CuPdO3 in Cmmm / r2SCAN+U / AFM–PM transition temperature TN: 84 K / mean-field transition temperature TMF: 110 K / spin-wave bandwidth: 76 meV / fastest spin-wave speed: 20 km s⁻¹ / magnon velocity (minimum): 14 km s⁻¹
R-3c Zr3O(0001) on P-3m1 Ba5Nb4O15(0001) / r2SCAN+rVV10 with HSE06 band edges (remark: this method failed a lab check: a barrier's change between two metals on one substrate) / Schottky barrier height for electrons: 0.27 eV / Schottky barrier height for holes: 3.83 eV
SSeSi in Ima2, holes in the valence band / HSE06 + SOC / thermopower S with 1e+18 carriers/cm³ at 900 K: 756 uV/K / thermopower S with 1e+19 carriers/cm³ at 900 K: 558 uV/K / thermopower S with 1e+20 carriers/cm³ at 900 K: 360 uV/K / thermopower S with 1e+21 carriers/cm³ at 900 K: 163 uV/K
V5W2Cr2 in P-1 / r²SCAN / density of states at the Fermi energy: 0.89 per eV per atom